According to SevenNet-l3i5 (machine-learned potential), CaMgRh2N2 [No. 123] (remark: doubtful: the cell and its end members may not have kept one structure) has an energy of mixing from CaRhN and MgRhN in the P4/mmm structure of 95.46 meV/atom.